Calculations on SiSn [R-3m] with HSE06 yield a volume of the unit cell (hexagonal axes) of 646.0 Å³ and a number of formula units Z of 12.
Calculations on the Ca-Sn compound CaSn [Cmmm] with PBEsol yield a conventional cell volume (Z = 4) of 215.6 Å³ and a volume per atom of 26.95 Å³.
With PBEsol, we obtain for the K-Co-Ga compound KCo$_{2}$Ga$_{9}$ [P6/mmm] a unit-cell volume of 206.3 Å³ and a number of atoms in the cell of 12.
With HSE06, we obtain for the Hf-Co-Ag compound Hf$_{2}$Co$_{2}$Ag [P4/mbm] a unit cell volume (10 atoms) of 159.0 Å³ and a volume per atom of 15.90 Å³.